NiMn3Si4 [R3] | DFT (r2SCAN) | total magnetic moment 5.18 μB/formula unit
MnPbBaO4 [I4mm] | vdW-DF | total magnetic moment 0.00 μB/formula unit